Computed values

Task: estimate the DFT-r2SCAN result for LaCuGe [P-6m2].
Answer: average formation energy E_f for a vacancy set 1.97 eV

Q: What does DFT-r2SCAN give for PrAgPb [P63mc]?
A: The ΔH_f is -0.58 eV per atom.

Task: estimate the DFT-r2SCAN result for V8Ir [I4/mmm].
Answer: ΔH_f -0.26 eV per atom

Task: estimate the DFT-r2SCAN result for La3Ti2N6 [I4/mmm].
Answer: DOS(E_F) 0.24 per eV per atom